Simulation summary

NaMn2F6 (P-31c) by PBE -> unit cell volume (18 atoms) 229.0 Å³
Nb2O5 (Pbam) by r²SCAN -> cell volume (Z = 2) 240.0 Å³, volume per atom 17.14 Å³
Ag2Te3 (R-3m) by HSE06+D3(BJ) -> unit-cell volume (hexagonal axes, 15 atoms) 361.8 Å³
Hf2AgN (P63/mmc) by LDA -> volume of the unit cell (8 atoms) 121.1 Å³
GaAl3N2P2 (Pm) by LDA -> volume of the unit cell 116.7 Å³, number of atoms in the cell 8
ScAlP2 (P3m1) by PBEsol -> unit cell volume (4 atoms) 91.75 Å³
ZrRuFeAl (F-43m) by TM -> unit cell volume (Z = 4) 231.5 Å³, volume per atom 14.47 Å³
MgCd2BeSSe3 (Pm) by r²SCAN -> unit-cell volume (8 atoms) 193.4 Å³
W2Mo2S7Se (Pm) by GFN1-xTB (tight binding) -> volume of the unit cell 208.8 Å³, number of formula units Z 1, volume per atom 17.40 Å³
CsSrCaO6Cl (R3) by HSE06 -> unit-cell volume (hexagonal axes) 459.9 Å³, number of atoms in the cell 30, volume per atom 15.33 Å³
VMoGe4 (P21/m) by PBE -> volume of the unit cell 189.1 Å³, number of atoms in the cell 12
Cs2RbAsTe3 (C2/c) by r2SCAN+rVV10 -> conventional cell volume 2402 Å³, number of atoms in the cell 56, volume per atom 42.90 Å³